DFT results

## orthorhombic Ba3V4Ag3 (space group Cmmm, orthorhombic)
r²SCAN results
largest atomic moment: 2.22 μB
magnetisation: 0.00 T
size of the spin polarisation at Fermi level: 0.00 %

## tetragonal YCu4Al8 (space group I4/mmm, tetragonal)
r²SCAN results
interband ε2 (0.5 eV): 78
interband ε2 (0.75 eV): 76
interband ε2 (1 eV): 51
interband ε2 (1.25 eV): 49
interband ε2 (1.5 eV): 39
interband ε2 (2 eV): 34

## Ti6Sn4W3MoO32 (space group P1), (001) surface
r2SCAN+rVV10 results
remark: from the mean of two unlike faces
surface semilocal ionisation energy: 8.92 eV
surface semilocal electron affinity: 6.92 eV

## β-Mn3Al9Si, (10-10) face, terminated by 2 Al over 2 Al and Mn
r²SCAN results
outer atoms move out from slab middle (Al): -0.02 Å

## monoclinic Ra2SrPuO6 (space group P21/c, monoclinic)
r2SCAN+U results
sizes of spin moments (with spin-orbit coupling, Pu): 1.94 μB

## trigonal GaSiTe3 (space group P-31m, trigonal)
r2SCAN+rVV10 results
elastic constant (C11): 92.2 GPa
elastic constant (C12): 33.3 GPa
elastic constant (C13): 8.9 GPa
elastic constant (C33): 30.3 GPa
elastic constant (C44): 7.6 GPa
elastic constant (C15): 0.3 GPa

## monoclinic Ba8Si2Te7 (space group P2/c, monoclinic), neutral vacant tellurium site (Va(Te)), Te-rich
r2SCAN+rVV10 results
formation energy: 4.29 eV

## KSmS2 (10-11) deposited on CaCO3 (10-14)
r2SCAN+rVV10 with HSE06 band edges results
remark: 4f levels left out
valence offset (film less substrate): 1.91 eV
conduction offset (film less substrate): -2.13 eV

## monoclinic CsAuPSe2S (space group C2/m, monoclinic)
r2SCAN+rVV10 shifted to the HSE06 gap results
refractive index at 589 nm (nearly perpendicular to the bc plane): 2.37
refractive index at 589 nm (at 9° from c): 2.58
refractive index at 589 nm (along b): 2.64

## cubic Ta3Fe (space group Pm-3n, cubic)
r²SCAN results
mean Bader charge (Ta): 0.29 e
mean Bader charge (Fe): -0.88 e

## HfCrRuAl (space group F-43m)
SevenNet-0 (machine-learned potential) results
longitudinal speed of sound in a polycrystal: 4.904 km/s
transverse speed of sound in a polycrystal: 2.024 km/s
elastic Debye temperature: 276.1 K

## monoclinic AgSbTe (space group C2/m, monoclinic)
r2SCAN+rVV10 results
shear modulus: 16 GPa
Young's modulus: 41 GPa

## NaH2PO4 (space group P21/c)
r²SCAN results
shear modulus: 20 GPa
Young's modulus: 51 GPa

## C54 TiSi2 (space group Fddd), -1% biaxial strain in the (010) plane
r²SCAN results
phonon-limited resistivity at 300 K: 10.6 μΩ cm
observed: unstrained TiSi2 (C54, Fddd): resistivity 15 μΩ cm

## Mg4HgSeTe4 (space group I-4)
PBEsol results
hole mass (harmonic mean over directions): 0.399 m_e

## orthorhombic La3SbO7 (space group Cmcm, orthorhombic)
r²SCAN results
distance to the next valence band: 0.02 eV

## Aurivillius-phase strontium bismuth tantalate (space group Cmc21, orthorhombic), mobile electrons
HSE06 with spin–orbit coupling results
Seebeck coefficient at 600 K (doping 1e+18 per cm³): -569 μV/K
Seebeck coefficient at 600 K (doping 1e+19 per cm³): -372 μV/K
Seebeck coefficient at 600 K (doping 1e+20 per cm³): -186 μV/K
Seebeck coefficient at 600 K (doping 1e+21 per cm³): -63 μV/K

## tetragonal Ba2Ca6Zn3Ag (space group I4mm, tetragonal)
PBEsol results
formation energy: -0.14 eV per atom

## Ni2Cu2Zn3Sn (space group P-4m2), (112) surface
RPBE results
adsorption energy of H by RPBE: -0.17 eV

## HfO2 (space group Pca21), La on Hf's site next to Y on Hf's site
HSE06 results
binding energy (positive if they attract) (Fermi level at mid-gap): -0.12 eV
binding energy (positive if they attract) (Fermi level at the conduction band's bottom): -0.12 eV
binding energy (positive if they attract) (between neutral defects): 0.74 eV

## Ag4ZrSe4 (space group I-42m)
r2SCAN+rVV10 results
highest mode slope: 6.1 cm-1/GPa
highest mode Gruneisen parameter: 1.11
least Gruneisen parameter of modes from 50 cm-1: 0.4
bulk modulus: 49 GPa

## LaInO3 (100)/In (101) interface
r2SCAN+rVV10 results
spacing: 2.12 Å

## double perovskite Sm2NiMnO6, temperature: 300 K
r2SCAN+U results
cubic forces at classical thermal displacements percent of harmonic: 14
four phonon percent of heat carrying phonons scattering: 4
tunnelling percent of conductivity: 5

## K2O (111)/AlGaAs2 (100) [zincblende (110)]
r2SCAN+rVV10 results
work of separation: 0.295 J/m²
shortest distance across: 3.31 Å
interface dipole: -2.01 eV